r2SCAN meta-GGA predicts that the orthorhombic europium(II) borohydride(010) surface (space group No. 60) (top layer 2 H, then Eu) has a sphere-integrated magnetisation of the outermost europium atoms of 6.75 Bohr magnetons.
r2SCAN meta-GGA gives trigonal CsPr(SeO4)2 (space group No. 147) a number of 2p electrons per oxygen atom in filled states of 4.9 and a DOS-weighted average of E − E_VBM over occupied O 2p states of -1.79 eV.